When Pb2SnTiO6 in P4/mmm is calculated with DFT-PBEsol, the volume of the unit cell (10 atoms) is 128.0 Å³ and the volume per atom is 12.80 Å³.